First-principles data

Crystal & Symmetry & Functional & Result \\
\hline
WHfCN & P3m1 & PET-OMAD-S (machine-learned potential) & unit cell volume (4 atoms) 44.19 Å³ \\
MgBaF4 & Cmc21 & r2SCAN, at 300 K with vibrations & unit cell volume 354.5 Å³; number of atoms in the cell 24 \\
Pb2CGe & P3m1 & PET-MAD-S 1.6 (machine-learned potential) & conventional cell volume (12 atoms) 303.7 Å³ \\
SnSi3 & Cm & PET-MAD-S 1.6 (machine-learned potential) & unit cell volume 374.9 Å³; number of atoms in the cell 16 \\
LuSi2TaO8 & I-4m2 & GGA-PBEsol & unit cell volume (Z = 2) 259.1 Å³ \\
PbSbAsO6 & P312 & WC & unit cell volume 125.9 Å³; number of atoms in the cell 9 \\
Ba2Sc2MnO6 & I4/mmm & PET-OMat-S (machine-learned potential) & conventional cell volume (Z = 2) 341.3 Å³ \\
PtSiCSn & P3m1 & rev-vdW-DF2 & conventional cell volume (Z = 2) 130.1 Å³ \\
Ta6BSi2 & P-62m & OFR2 & unit-cell volume (Z = 1) 136.9 Å³ \\
AgGe & I4/mmm & r2SCAN meta-GGA & conventional cell volume (8 atoms) 196.4 Å³ \\
AlBiLuScO6 & R3 & r2SCAN meta-GGA & unit cell volume (hexagonal axes) 364.3 Å³; number of atoms in the cell 30; volume per atom 12.14 Å³ \\
Ta2SbAsO10 & P-4 & rMS-RPBEl & volume of the unit cell 190.0 Å³; number of atoms in the cell 14 \\